DFT results

When La2Ni3AuSn4 (P-4m2) is calculated with DFT-r2SCAN, the cell volume per atom is 21 A^3/atom. We ran DFT-HSE06 on hexagonal Pd2Sn3 (P6_3/mmc) and found that its cell volume per atom is 21 A^3/atom. When tetragonal Li2PdH2 (I4/mmm) is calculated with DFT-r2SCAN, the cell volume per atom is 10 A^3/atom. When trigonal Cd3Be5S4Se4 (P3m1) is calculated with DFT-r2SCAN, the cell volume per atom is 20 A^3/atom. When monoclinic Mg3CdO2S2 (C2) is calculated with r²SCAN+rVV10, the cell volume per atom is 17 A^3/atom. When tetragonal Re2WNi12 (I4/m) is calculated with DFT-HSE06, the cell volume per atom is 11 A^3/atom. When AlBN2 (P3m1) is calculated with DFT-r2SCAN, the cell volume per atom is 8 A^3/atom. When monoclinic RbMgCdF6 (C2/m) is calculated with DFT-r2SCAN, the cell volume per atom is 15 A^3/atom. We ran DFT-r2SCAN on tetragonal PtGaSi (P4/nmm) and found that its cell volume per atom is 17 A^3/atom. We ran optB88-vdW on tetragonal LaW2Al4 (I4/mmm) and found that its cell volume per atom is 18 A^3/atom. When monoclinic PbZn4Te2Se3 (Cm) is calculated with HSEsol+SOC, the cell volume per atom is 27 A^3/atom. When monoclinic Ba3AgI2 (C2/m) is calculated with r²SCAN+rVV10, the cell volume per atom is 42 A^3/atom.